Calculated properties

SnLi₂GeSe₄ (Cm); r2SCAN+rVV10 shifted to the HSE06 gap; calculated onset above band gap: 0.17 eV; onset of direct absorption at 10 per μm: 2.43 eV; direct absorption at 589 nm: 0.00 per μm; efficiency of an ideal solar cell 0.5 μm thick by direct absorption: 15.5 %
W3VSe3Te5 (P3m1); BEEF-vdW (remark: doubtful: it includes the strain energy of another functional's geometry); energy of formation: -0.2 eV/atom
BiSn₂Mg₈ (C2/m); DFT (r2SCAN); interband ε2 (3 eV): 13; interband ε2 (5 eV): 2.4
GaSe₂ (P1); hybrid DFT (HSE06); calculated least direct gap: 2.15 eV; calculated band gap with spin-orbit coupling: 2.01 eV
In₃NiSc₁₂ (P4/mmm); DFT (r2SCAN); magnetisation: 0.17 T; spin polarisation at Fermi level: 58 %
(104) CoCrLuSi₂ surface (P4/nmm); DFT (r2SCAN); surface energy: 2.0 J/m2
Nb₂TiSe₆ (C2/m); r2SCAN+rVV10; states at the Fermi level per eV per atom of its element (Ti 3d): 0.68; states at the Fermi level per eV per atom of its element (Nb 4d): 1.41; states at the Fermi level per eV per atom of its element (Se 4p): 0.23
CuNi₃Ca₂Si₂ (P3m1); hybrid DFT (HSE06); calculated band gap: 0.0 eV